Computed values

## RhNb7 [R-3m, No. 166]
r²SCAN results
energy above hull (E_hull): 14 meV per atom
atomization energy per atom: 6.47 eV atom⁻¹
density of states at the Fermi level: 0.74 per eV per atom
Sommerfeld constant without mass enhancement: 13.92 mJ/(mol K²)
ρ_calc: 8.99 g cm⁻³

## Pb2FeC6As6 [P-31m, No. 162]
PBEsol+DMFT results
electronic specific heat coefficient Cel/T: 25.23 mJ/(mol K²)

## AlAu2Cu4 [I4/mmm, No. 139]
r²SCAN results
energy above hull (E_hull): 65 meV per atom
atomization energy per atom: 3.81 eV atom⁻¹
density of states at the Fermi level: 0.28 per eV per atom
Sommerfeld constant without mass enhancement: 4.69 mJ/(mol K²)
ρ_calc: 10.89 g cm⁻³
SOC-corrected formation energy: -0.107 eV atom⁻¹

## NbCo3Ti2 [P4/mmm]
PBEsol+DMFT results
electronic specific heat coefficient Cel/T: 17.502 mJ/(mol K²)

## Rh2LaGeP [P4/nmm, No. 129]
r²SCAN results
energy above hull (E_hull): 22 meV per atom
atomization energy per atom: 5.50 eV atom⁻¹
density of states at the Fermi level: 0.56 per eV per atom
Sommerfeld constant without mass enhancement: 6.60 mJ/(mol K²)
ρ_calc: 8.47 g cm⁻³

## Ag2ZnSiSe4 [I-4]
r²SCAN results
isochoric molar heat capacity at 50 K: 80.8 J/(mol K)
isochoric molar heat capacity at 100 K: 135.2 J/(mol K)
isochoric molar heat capacity at 200 K: 174.4 J/(mol K)
isochoric molar heat capacity at 298 K: 187.2 J/(mol K)
isochoric molar heat capacity at 600 K: 196.0 J/(mol K)
isochoric molar heat capacity at 1000 K: 198.4 J/(mol K)

## Cu3Ni4Co [P2/m, No. 10], biaxially strained by +2% in the (001) plane
PBEsol+DMFT results
electronic specific heat coefficient Cel/T: 110.80 mJ/(mol K²)

## FeNa3O3 [P21/c, No. 14]
r2SCAN+U results
isochoric molar heat capacity at 50 K: 22.4 J/(mol K)
isochoric molar heat capacity at 100 K: 70.0 J/(mol K)
isochoric molar heat capacity at 200 K: 123.2 J/(mol K)
isochoric molar heat capacity at 298 K: 145.6 J/(mol K)
isochoric molar heat capacity at 600 K: 165.9 J/(mol K)
isochoric molar heat capacity at 1000 K: 171.5 J/(mol K)

## GaNi2Mg(110) slab [P4/mmm, No. 123], film thickness 4.1 Å
PBEsol+DMFT results
electronic specific heat coefficient Cel/T: 10.408 mJ/(mol K²)

## AuCuSr2O4 [P4/mmm, No. 123]
PBEsol+DMFT results
electronic specific heat coefficient Cel/T: 12.144 mJ/(mol K²)

## MnZrAs [I4/mmm, No. 139]
r²SCAN results
energy above hull (E_hull): 30 meV per atom
atomization energy per atom: 4.79 eV atom⁻¹
density of states at the Fermi level: 0.43 per eV per atom
Sommerfeld constant without mass enhancement: 3.06 mJ/(mol K²)
ρ_calc: 7.20 g cm⁻³

## YCo6Sn6 [Immm]
r²SCAN results
energy above hull (E_hull): 105 meV per atom
atomization energy per atom: 4.05 eV atom⁻¹
density of states at the Fermi level: 0.51 per eV per atom
Sommerfeld constant without mass enhancement: 15.7 mJ/(mol K²)
ρ_calc: 8.79 g cm⁻³
SOC-corrected formation energy: -0.042 eV atom⁻¹

## Mg13TeS12 [C2/m, No. 12]
r2SCAN, harmonic results
ratio of the frequencies just above and just below the lowest phonon gap in r2SCAN (1 for a gapless spectrum): 1
ZPVE (r²SCAN): 40.3 meV per atom
r²SCAN-calculated S_vib at 298 K: 692 J/(mol K)

## CuY3O6 [P-1, No. 2]
r²SCAN results
isochoric molar heat capacity at 50 K: 26 J/(mol K)
isochoric molar heat capacity at 100 K: 77 J/(mol K)
isochoric molar heat capacity at 200 K: 157 J/(mol K)
isochoric molar heat capacity at 298 K: 196 J/(mol K)
isochoric molar heat capacity at 600 K: 234 J/(mol K)
isochoric molar heat capacity at 1000 K: 244 J/(mol K)

## Ca2SrN [R-3m, No. 166]
r2SCAN+rVV10 results
energy above hull (E_hull): 111 meV per atom
atomization energy per atom: 3.38 eV atom⁻¹
density of states at the Fermi level: 0.55 per eV per atom
Sommerfeld constant without mass enhancement: 5.20 mJ/(mol K²)
ρ_calc: 2.54 g cm⁻³

## VTi4SiSb2 [I4/mcm, No. 140]
r²SCAN results
energy above hull (E_hull): 0.0 meV per atom
atomization energy per atom: 4.80 eV atom⁻¹
density of states at the Fermi level: 0.80 per eV per atom
Sommerfeld constant without mass enhancement: 15.12 mJ/(mol K²)
ρ_calc: 6.31 g cm⁻³
SOC-corrected formation energy: -0.652 eV atom⁻¹

## Sr3In9Al2 [Immm]
r²SCAN results
energy above hull (E_hull): 57 meV per atom
atomization energy per atom: 2.80 eV atom⁻¹
density of states at the Fermi level: 0.36 per eV per atom
Sommerfeld constant without mass enhancement: 12.0 mJ/(mol K²)
ρ_calc: 5.91 g cm⁻³

## Pd3Pt [P-6m2, No. 187], at the lattice parameters of PtAu3
PBEsol+DMFT results
electronic specific heat coefficient Cel/T: 29.716 mJ/(mol K²)

## SnGaInZn [F-43m, No. 216]
r²SCAN results
energy above hull (E_hull): 205 meV per atom
atomization energy per atom: 2.29 eV atom⁻¹
density of states at the Fermi level: 0.42 per eV per atom
Sommerfeld constant without mass enhancement: 3.96 mJ/(mol K²)
ρ_calc: 6.98 g cm⁻³
SOC-corrected formation energy: 0.203 eV atom⁻¹

## PdNb8Ge2Sb4 [I-42m, No. 121]
r²SCAN results
energy above hull (E_hull): 19 meV per atom
atomization energy per atom: 5.32 eV atom⁻¹
density of states at the Fermi level: 0.52 per eV per atom
Sommerfeld constant without mass enhancement: 18.3 mJ/(mol K²)
ρ_calc: 8.82 g cm⁻³
SOC-corrected formation energy: -0.422 eV atom⁻¹

## Au4Ti [I4/m, No. 87]
r²SCAN results
isochoric molar heat capacity at 50 K: 60.0 J/(mol K)
isochoric molar heat capacity at 100 K: 98.0 J/(mol K)
isochoric molar heat capacity at 200 K: 116.5 J/(mol K)
isochoric molar heat capacity at 298 K: 121.0 J/(mol K)
isochoric molar heat capacity at 600 K: 124.0 J/(mol K)
isochoric molar heat capacity at 1000 K: 124.5 J/(mol K)

## ZnRh6Cr [P4/mmm, No. 123]
r²SCAN results
energy above hull (E_hull): 34 meV per atom
atomization energy per atom: 4.85 eV atom⁻¹
density of states at the Fermi level: 1.07 per eV per atom
Sommerfeld constant without mass enhancement: 20.16 mJ/(mol K²)
ρ_calc: 11.24 g cm⁻³

## ScTi4Ir5 [P4/mmm]
r²SCAN results
energy above hull (E_hull): 27 meV per atom
atomization energy per atom: 6.80 eV atom⁻¹
density of states at the Fermi level: 0.81 per eV per atom
Sommerfeld constant without mass enhancement: 19.2 mJ/(mol K²)
ρ_calc: 13.05 g cm⁻³
SOC-corrected formation energy: -0.954 eV atom⁻¹

## Mn3Ga [P63/mmc], (10-10) surface, 4.4 Å film
PBEsol+DMFT results
remark: not the ground state
electronic specific heat coefficient Cel/T: 64.00 mJ/(mol K²)